Computed values

monoclinic copper cobalt oxide (Cu2Co9O11) (C2/m); r2SCAN+U; calculated least direct gap: 1.21 eV
rhombohedral MgSc2SiO6 (R3); DFT-HSE06; calculated least direct gap: 6.60 eV
orthorhombic cadmium thorium selenide (Cd2ThSe4) (Cccm); r2SCAN+rVV10; calculated least direct gap: 1.96 eV
2H-LiTaSe2; DFT-HSE06; calculated least direct gap: 1.81 eV
hexagonal titanium chloride (TiCl3) (P-62c); r2SCAN+rVV10; calculated least direct gap: 0.66 eV
orthorhombic LiFe2SbO6 (Pmn21); r2SCAN+U; calculated least direct gap: 2.81 eV
monoclinic ordered LuSI0.5Cl0.5 (P2/c); r2SCANh; calculated least direct gap: 3.89 eV; density: 4.87 g/cm³; energy above competing phases: 4 meV/atom
monoclinic strontium lutetium oxide (Sr3Lu8O15) (Cm); DFT-HSE06; calculated least direct gap: 4.70 eV; density: 8.72 g/cm³; energy above competing phases: 58 meV/atom
Cu4IBr3 (Amm2); r2SCAN+rVV10; calculated least direct gap: 1.15 eV
monoclinic NbBr2Cl2 (Cm); DFT-HSE06; calculated least direct gap: 1.93 eV
tetragonal copper palladium bromide (Cu2PdBr4) (P4/mcc); DFT-HSE06; calculated least direct gap: 1.01 eV
Na2Sr2W3O12 (R32); DFT-HSE06; calculated least direct gap: 6.24 eV; density: 3.99 g/cm³; energy above competing phases: 92 meV/atom